DFT results

Ca4N2S [Cmcm] was studied in r2SCAN+rVV10, where its net spin moment equals 0.0 μB per atom. Within r2SCAN, CuZn2Ga8 [P4/mmm] is found to have an enthalpy of formation of 0.1 eV per atom. Ba2CaIrO6 [Fm-3m] (at 300 K) was studied in r2SCAN, where its phonon frequency below which 50% of the heat is carried equals 74 cm-1 and its phonon frequency below which 90% of the heat is carried equals 161 cm-1. Within r2SCAN+rVV10 shifted to the HSE06 gap, C6H4N2O7 [P2_1] is found to have a static index of refraction (electronic only) of 1.98, an electronic dielectric constant of 3.93, a refractive index at 589 nm of 2.13, an optical birefringence (λ → ∞) of 0.581, a 589 nm birefringence of 0.781 and an Abbe number of 7.3. Within r2SCAN+rVV10, Na3AcBi2Se6 [C2/m] is found to have a m*h,b of 0.70 m₀, an effective hole mass along a direction tilted 7° from the normal to the b–c plane of 0.76 m₀ and a valence-band hole effective mass at an angle of 7° to c of 1.6 m₀. A complex of carbon on the oxygen site and carbon on the oxygen site (C_O–C_O) in m-HfO2 was studied in r2SCAN (remark: C_O–C_O(+4) has rearranged away from the named sites; a level of C_O–C_O may be missing), where its E(4+/2+) - E_VBM equals 0.99 eV. olivine-type Mg2SiS4 was studied in GW (G₀W₀@r2SCAN), where its computed E_gap equals 4.9 eV. Within r2SCAN, Zn2Ca2Sr [Cmmm] is found to have a C44 of 16.7 GPa, a C55 of 22.3 GPa and a C66 of 17.6 GPa. Within PBEsol, AlB4N5 [Imm2] is found to have a lowest zone-center optical phonon frequency (negative if imaginary) of 292.5 cm-1, an average high-frequency dielectric constant of 4.759, a lattice thermal conductivity at 300 K, averaged over x, y and z of 199.5 W/(m·K), an isotopically pure lattice thermal conductivity κ_pure at 300 K, averaged over x, y and z of 226.5 W/(m·K) and a n∞ (orientational average) of 2.182. Within r2SCAN, half-Heusler YAuSn [F-43m] is found to have an average vibrational frequency of the yttrium atoms of 153 cm-1, an average vibrational frequency of the gold atoms of 90 cm-1 and an average vibrational frequency of the tin atoms of 122 cm-1. Within r2SCAN, silicon on the gallium site (Si_Ga) (site 1 of 2) in Ga4Cu3InO8 [Pmm2] (1 in every 8 substituted) is found to have a computed gap between the highest occupied and lowest unoccupied levels of 0.000 eV. Sc5Sb2As [Pnma] was studied in r2SCAN, where its electric field gradient (EFG) Vzz at antimony nuclei equals -5.17 ×10²¹ V/m², its Sb-site field-gradient asymmetry parameter equals 0.77, its magnitude of CQ(Sb) equals 67.8 MHz, its highest nuclear quadrupole resonance frequency of antimony equals 18.6 MHz, its electric field gradient (EFG) Vzz at arsenic nuclei equals 4.54 ×10²¹ V/m² and its As-site field-gradient asymmetry parameter equals 0.17. The (121) surface plane of Ta2C [Pbcn] was studied in r2SCAN, where its E_vac − EF equals 4.5 eV. Within r2SCAN, Ga2ZnTa [I-4m2] is found to have an Im ε_inter at ħω = 3 eV of 21 and an Im ε_inter at ħω = 5 eV of 16. The (11-20) surface of SrAgIn2 [R-3m] (4.7 Å film) was studied in r2SCAN, where its γ_surf equals 0.7 J/m^2. Co3Mg2O8 [P6_3mc] (absolute temperature 300 K) was studied in r2SCAN+U, where its phononic part of the thermal conductivity for heat flow along the crystallographic a axis equals 29 W/(m·K), its LTC along the b-axis equals 29 W/(m·K) and its lattice part of the thermal conductivity along c equals 12 W/(m·K).